{"formula": "Na₂PtC₆N₆", "sg": "P-31m", "case": "+0.5% isotropic strain within the (0001) plane", "xc": "HSE06", "conduction-band effective mass [m0]": 3.40}
{"formula": "BaPdCm2O5", "sg": "P4/mbm", "xc": "r2SCAN", "conduction-band effective mass [m0]": 6.30}
{"formula": "Fe₄As₃PSe₄", "sg": "P-1", "case": "ordering with P-1 symmetry, 50% of pairs unlike", "xc": "r2SCAN", "conduction-band effective mass [m0]": 2.21}
{"formula": "AuIrS2", "sg": "P2/c", "xc": "r2SCAN", "conduction-band effective mass [m0]": 0.32}
{"formula": "BaBi₂F₁₂", "sg": "P-1", "xc": "r2SCAN+rVV10", "conduction-band effective mass [m0]": 1.00}
{"formula": "LaYSe₃", "sg": "Fdd2", "xc": "r2SCAN+D3(BJ)", "conduction-band effective mass [m0]": 0.52}
{"formula": "Ag₂ZnSiS₄", "sg": "Pc", "xc": "HSE06", "conduction-band effective mass [m0]": 0.23}
{"formula": "C₁₃H₁₅ClN₂O", "sg": "P2₁", "xc": "r2SCAN+rVV10", "conduction-band effective mass [m0]": 3.50}
{"formula": "layered perovskite strontium pyroniobate", "sg": "Cmc2₁", "case": "-3% isotropic strain within the (001) plane", "xc": "r2SCAN", "conduction-band effective mass [m0]": 1.46}
{"formula": "Rb₂AgF₃", "sg": "C2/c", "xc": "r2SCAN", "conduction-band effective mass [m0]": 0.76}
{"formula": "CsGaAl₂Cl₈", "sg": "R-3", "xc": "r2SCAN+rVV10", "conduction-band effective mass [m0]": 0.76}
{"formula": "ScRuH₃", "sg": "Cmc2₁", "xc": "r2SCAN", "conduction-band effective mass [m0]": 0.65}
{"formula": "KCu₂NbSe₄", "sg": "Ama2", "xc": "r2SCAN+rVV10", "conduction-band effective mass [m0]": 1.90}
{"formula": "Cu₃TaS₃Te", "sg": "R3m", "case": "uniaxial strain ε = +1% along [1-100]", "xc": "PBEsol", "remark": "doubtful", "conduction-band effective mass [m0]": 1.16}
{"formula": "ZrTi₂GeO₈", "sg": "Cm", "case": "pressure: 2.5 GPa", "xc": "PBEsol", "conduction-band effective mass [m0]": 1.07}
{"formula": "C3H10Mn2N2Se2", "sg": "Cmc21", "xc": "r2SCAN+rVV10", "conduction-band effective mass [m0]": 2.70}
{"formula": "RbMg₄Sb₃", "sg": "P4/mmm", "xc": "AM05", "conduction-band effective mass [m0]": 0.37}
{"formula": "RbUCl₄", "sg": "C2/c", "xc": "r2SCAN+U", "conduction-band effective mass [m0]": 0.37}
{"formula": "Tl₃La₂PmS₆", "sg": "C2/m", "xc": "r2SCAN+rVV10", "conduction-band effective mass [m0]": 1.50}
{"formula": "MgZn4Se4Te", "sg": "Imm2", "xc": "mBEEF", "conduction-band effective mass [m0]": 0.15}
{"formula": "Li₃InRh₂O₆", "sg": "C2/m", "xc": "r2SCAN", "conduction-band effective mass [m0]": 1.60}
{"formula": "Na₃SnSiO₄(BO₃)", "sg": "P2₁/m", "xc": "r2SCAN", "conduction-band effective mass [m0]": 0.51}
{"formula": "YIrH₆", "sg": "R-3m", "xc": "r2SCAN", "remark": "doubtful", "conduction-band effective mass [m0]": 0.65}
{"formula": "Nb₂Ir₂GaBi", "sg": "I-42d", "xc": "LDA", "conduction-band effective mass [m0]": 0.23}